Ba6Sr2Pd (Fm-3m, No. 225) was studied in r2SCAN, where its Vzz(Ba) equals -1.98 ×10²¹ V/m², its asymmetry parameter of the electric field gradient at Ba equals 0.00, its modulus of the barium nuclear quadrupole coupling e²Qq/h equals 11.3 MHz, its frequency of the uppermost Ba NQR line equals 5.65 MHz, its Vzz(Sr) equals 0.00 ×10²¹ V/m² and its Vzz(Pd) equals 0.00 ×10²¹ V/m².
rhombohedral graphite (C) (R-3m) (+1% uniaxial strain along [11-20]) was studied in GFN1-xTB (tight binding), where its wavenumber of the lowest-lying optical phonon at the Brillouin zone centre (negative if imaginary) equals 768.0 cm-1.